When zirconium molybdenum selenide (ZrMoSe4) (space group C2/m) is calculated with rVV10, the cell volume is 280.4 Å³, the number of atoms in the cell is 12 and the volume per atom is 23.37 Å³.